DFT results

1. triclinic Sr2Pb4O4Br3Cl [P1, triclinic]: r2SCAN+rVV10 unit cell volume (14 atoms) 350.5 Å³, volume per atom 25.04 Å³